First-principles data

When VErO4 in I41/a, No. 88 is calculated with PET-OMat-S (machine-learned potential), the unit cell volume (Z = 4) is 286.1 Å³.
We ran MACE-MPA-0 (machine-learned potential) on ordered Si0.5Ge0.5 in Cm, No. 8 and found that its unit cell volume is 347.6 Å³ and its number of atoms in the cell is 16.
When ReBe4N5 in P21, No. 4 is calculated with r²SCAN, the unit cell volume is 176.6 Å³ and the number of atoms in the cell is 20.
When Ag2CdGeS3Te in Pc is calculated with PBEsol, the unit-cell volume is 383.9 Å³ and the number of atoms in the cell is 16.
When PtS2 in P-3m1 is calculated with LDA, the cell volume is 49.19 Å³ and the number of atoms in the cell is 3.
When Sn4Ge3C in P-43m, No. 215 is calculated with r²SCAN, the cell volume is 201.4 Å³ and the number of atoms in the cell is 8.
When TiCaF6 in Fm-3m, No. 225 is calculated with LDA, the conventional cell volume (32 atoms) is 532.6 Å³.
When AlReSi in P4/nmm, No. 129 is calculated with r2SCAN+rVV10, the cell volume is 80.58 Å³, the number of formula units Z is 2 and the volume per atom is 13.43 Å³.